H₆IrKMg (space group P312, No. 149) was studied in r2SCAN shifted to the HSE06 gap with spin–orbit coupling, where its refractive index at long wavelengths equals 1.81, its electronic permittivity equals 3.27, its refractive index at 589 nm equals 1.85, its birefringence at long wavelengths equals 0.056, its birefringence at 589 nm equals 0.065 and its Abbe number equals 31. C₆H₇NO₅ (space group P-1, No. 2) was studied in r2SCAN+rVV10 shifted to the HSE06 gap, where its refractive index at long wavelengths equals 1.71, its electronic permittivity equals 2.91, its refractive index at 589 nm equals 1.74, its birefringence at long wavelengths equals 0.445, its birefringence at 589 nm equals 0.506 and its Abbe number equals 24. Within r2SCAN shifted to the HSE06 gap, Ag₄K₂S₃ (space group C2/m, No. 12) is found to have a refractive index at long wavelengths of 2.55, an electronic permittivity of 6.49, a refractive index at 589 nm of 2.71, a birefringence at long wavelengths of 0.229, a birefringence at 589 nm of 0.275 and an onset of direct absorption at 1 per μm of 0.91 eV. BeCrCsSe₃ (space group Cmcm, No. 63) was studied in r2SCAN+rVV10 shifted to the HSE06 gap, where its refractive index at long wavelengths equals 2.56, its electronic permittivity equals 6.57, its refractive index at 589 nm equals 2.84, its birefringence at long wavelengths equals 0.319, its birefringence at 589 nm equals 0.451 and its onset of direct absorption at 1 per μm equals 1.79 eV. Within r2SCAN shifted to the HSE06 gap, AlCoFeSe₄ (space group P4₁22, No. 91) is found to have a refractive index at long wavelengths of 3.21, an electronic permittivity of 10.3, a refractive index at 589 nm of 3.51, a birefringence at long wavelengths of 0.082, a birefringence at 589 nm of 0.521 and an onset of direct absorption at 1 per μm of 1.84 eV. H₆MnO₆Ra₂ (space group P2₁/c, No. 14) was studied in r2SCAN+U shifted to the HSE06 gap, where its refractive index at long wavelengths equals 1.74, its electronic permittivity equals 3.02, its refractive index at 589 nm equals 1.76, its birefringence at long wavelengths equals 0.007, its birefringence at 589 nm equals 0.007 and its Abbe number equals 48. TaN (space group I41md) was studied in r2SCAN shifted to the HSE06 gap, where its refractive index at long wavelengths equals 4.15, its electronic permittivity equals 17.2, its refractive index at 589 nm equals 5.22, its birefringence at long wavelengths equals 0.215, its birefringence at 589 nm equals 0.365 and its onset of direct absorption at 1 per μm equals 1.43 eV. In the lab, TaN (phase not stated) shows a refractive index of 3.538 (film, at 488 nm). Within r2SCAN shifted to the HSE06 gap, Na2NdBiS4 (space group P2/m) is found to have a refractive index at long wavelengths of 2.54, an electronic permittivity of 6.47, a refractive index at 589 nm of 2.75, a birefringence at long wavelengths of 0.189, a birefringence at 589 nm of 0.259 and a Abbe number of 9.3. I₄SnTl₂ (space group Cmmm, No. 65) was studied in r2SCAN+rVV10 shifted to the HSE06 gap, where its refractive index at long wavelengths equals 2.36, its electronic permittivity equals 5.56, its refractive index at 589 nm equals 2.56, its birefringence at long wavelengths equals 0.018, its birefringence at 589 nm equals 0.034 and its onset of direct absorption at 1 per μm equals 3.04 eV. Within r2SCAN shifted to the HSE06 gap, La2NCl3 (space group Ibam) is found to have a refractive index at long wavelengths of 2.02, an electronic permittivity of 4.10, a refractive index at 589 nm of 2.08, a birefringence at long wavelengths of 0.036, a birefringence at 589 nm of 0.042 and a Abbe number of 26. Within r2SCAN shifted to the HSE06 gap, AtFrO₆Pt (space group P312, No. 149) is found to have a refractive index at long wavelengths of 2.28, an electronic permittivity of 5.19, a refractive index at 589 nm of 2.98, a birefringence at long wavelengths of 0.461, a birefringence at 589 nm of 1.286 and an onset of direct absorption at 1 per μm of 2.27 eV. BBi₃S₆ (space group Cmc2₁, No. 36) was studied in r2SCAN shifted to the HSE06 gap, where its refractive index at long wavelengths equals 3.31, its electronic permittivity equals 11.0, its refractive index at 589 nm equals 4.04, its birefringence at long wavelengths equals 0.134, its birefringence at 589 nm equals 0.184 and its onset of direct absorption at 1 per μm equals 2.31 eV.